DFT results

At the SevenNet-0 (machine-learned potential) level, GaNaSeTe (space group I212121, #24) shows a cell volume V of 492.2 Å³ and a number of formula units Z of 4.
At the hybrid DFT (HSE06) level, Pb7S5SeTe (space group R3m, #160) shows a cell volume V (hexagonal axes) of 1177 Å³ and a number of formula units Z of 3.
At the r²SCAN+D3(BJ)-ATM level, tetradymite-type Bi2SeTe2 (space group R-3m, #166) shows a cell volume V (hexagonal axes, Z = 3) of 497.8 Å³.
According to r²SCAN+D3(BJ)-ATM+SOC, Hf2Se4Te2Ti (space group C2/m, #12) has a cell volume V (18 atoms) of 476.9 Å³.